Simulation summary

r2SCAN+rVV10 gives tetragonal CuInSiS4 (I-4, tetragonal) a total magnetic moment of 0.00 μB per formula unit.
r2SCAN+rVV10 gives monoclinic ScTaO3S (C2/m, monoclinic) a total magnetic moment of 0.00 μB per formula unit.
r2SCAN gives tetragonal Ru3P2 (P-4m2, tetragonal) (remark: the magnetic order is undecided) a total magnetic moment of 2.52 μB per formula unit.
r2SCAN predicts that rhombohedral Ti4Si (R-3m, rhombohedral) has a total magnetic moment of 0.00 μB per formula unit.
r2SCAN predicts that rhombohedral Ba4Sr (R-3m, rhombohedral) has a total magnetic moment of 0.23 μB per formula unit.
HSE06+D3 predicts that orthorhombic CsYHgSe3 (Cmcm, orthorhombic) has a total magnetic moment of 0.00 μB per formula unit.
LDA gives rhombohedral NaGdS2 (R-3m, rhombohedral) (remark: other calculations of this phase find no net moment) a total magnetic moment of 7.0 μB per formula unit.
r2SCAN gives triclinic Cu2OF3 (P-1, triclinic) a total magnetic moment of 1.00 μB per formula unit.